Calculated properties

According to vdW-DF-cx, low-temperature orthorhombic NaCN (Pmmn, No. 59) has a cell volume (6 atoms) of 96.28 Å³.
At the DFT-r2SCAN level, TiCu₆Be₆ (Immm, No. 71) shows a cell volume (Z = 2) of 262.9 Å³.